DFT results

Calculations on electrons in Cs2RbYF6 (Fm-3m) with r2SCAN + SOC yield a highest power factor normalised by the relaxation time at room temperature of 2.9 ×10¹⁰ W/(m K² s), a highest power factor normalised by the relaxation time at 600 K of 8.0 ×10¹⁰ W/(m K² s) and a highest power factor normalised by the relaxation time at 900 K of 14 ×10¹⁰ W/(m K² s).
With HSE06 + SOC, we obtain for p-type transport in SiSeS (No. 12) a highest power factor normalised by the relaxation time at room temperature of 10 ×10¹⁰ W/(m K² s), a highest power factor normalised by the relaxation time at 600 K of 22 ×10¹⁰ W/(m K² s) and a highest power factor normalised by the relaxation time at 900 K of 30 ×10¹⁰ W/(m K² s).